Task: estimate the r2SCAN meta-GGA result for SnAlPt2Sr (P4/nmm).
Answer: energy above hull 77 meV/atom, cohesive energy 4.93 eV/atom, states at Fermi level 0.57 per eV per atom, unenhanced Sommerfeld coefficient 6.75 mJ/(mol K²), density 9.65 g/cm³ and formation energy with spin-orbit coupling -0.903 eV/atom

Q: What does r2SCAN meta-GGA give for WZr2Si2 (P4/mbm)?
A: The energy above hull is 27 meV/atom, the cohesive energy is 6.51 eV/atom, the states at Fermi level is 0.28 per eV per atom, the unenhanced Sommerfeld coefficient is 3.35 mJ/(mol K²), the density is 8.24 g/cm³ and the formation energy with spin-orbit coupling is -0.770 eV/atom.

Task: estimate the r2SCAN+rVV10 result for Sb3SeS3 (P-1).
Answer: energy above hull 97 meV/atom, cohesive energy 3.10 eV/atom, states at Fermi level 0.16 per eV per atom, unenhanced Sommerfeld coefficient 2.59 mJ/(mol K²), density 4.64 g/cm³ and formation energy with spin-orbit coupling -0.192 eV/atom

Task: estimate the r2SCAN meta-GGA result for Au4CaSi (Cmcm).
Answer: energy above hull 81 meV/atom, cohesive energy 3.79 eV/atom, states at Fermi level 0.36 per eV per atom, unenhanced Sommerfeld coefficient 5.04 mJ/(mol K²), density 12.4 g/cm³ and formation energy with spin-orbit coupling -0.396 eV/atom